Calculations on W3TeS5 in Cmc21 with r2SCAN+rVV10 yield an energy cost of the most favourable interchange of two atoms of different species of 8.60 eV.